When 1L-In2Se3-tet/1L-PtSeS is calculated with r²SCAN+rVV10, the interface binding energy is 13.1 meV/Å^2, the van der Waals gap is 3.37 Å and the interface dipole Δ is -0.124 eV.

When 1L-ZrSeS/1L-PtTe2 is calculated with r²SCAN+rVV10 (remark: unreliable, as it has next to no gap), the interface binding energy is 14.5 meV/Å^2, the van der Waals gap is 3.48 Å and the interface dipole Δ is 0.326 eV.

We ran r²SCAN+rVV10 on 1L-antimonene/1L-BiClTe and found that its interface binding energy is 11.4 meV/Å^2, its van der Waals gap is 3.76 Å and its interface dipole Δ is 0.00657 eV.

When 1L-GaS/1L-TiNBr is calculated with r²SCAN+rVV10, the interface binding energy is 11.51 meV/Å^2, the van der Waals gap is 3.477 Å and the interface dipole Δ is 0.011 eV.

When 1L-InSe/1L-CdI2 is calculated with r²SCAN+rVV10, the interface binding energy is 10.25 meV/Å^2, the van der Waals gap is 3.668 Å and the interface dipole Δ is 0.061 eV.

We ran r²SCAN+rVV10 on 1L-HfS2/1L-ZrS3 and found that its interface binding energy is 14.98 meV/Å^2, its van der Waals gap is 3.365 Å and its interface dipole Δ is 0.104 eV.

When 1L-Mo0.75W0.25Te2/1L-WSe2 is calculated with r²SCAN+rVV10, the interface binding energy is 17.32 meV/Å^2, the van der Waals gap is 3.736 Å and the interface dipole Δ is -0.044 eV.

When 1L-InSe/1L-SnSe is calculated with r²SCAN+rVV10, the interface binding energy is 16.5 meV/Å^2, the van der Waals gap is 3.36 Å and the interface dipole Δ is 0.0252 eV.

When 1L-WTeSe/1L-PtSSe is calculated with r²SCAN+rVV10, the interface binding energy is 16.09 meV/Å^2, the van der Waals gap is 3.491 Å and the interface dipole Δ is -0.012 eV.

When 1L-WTeS/1L-WSe2 is calculated with r²SCAN+rVV10, the interface binding energy is 17.73 meV/Å^2, the van der Waals gap is 3.446 Å and the interface dipole Δ is 0.062 eV.

We ran r²SCAN+rVV10 on 1L-In2Se3-tet/1L-GeI2 and found that its interface binding energy is 10.86 meV/Å^2, its van der Waals gap is 3.644 Å and its interface dipole Δ is 0.044 eV.

When 1L-CH/1L-HfS3 is calculated with r²SCAN+rVV10 (remark: unreliable, as it has next to no gap), the interface binding energy is 14.9 meV/Å^2, the van der Waals gap is 2.76 Å and the interface dipole Δ is -0.0366 eV.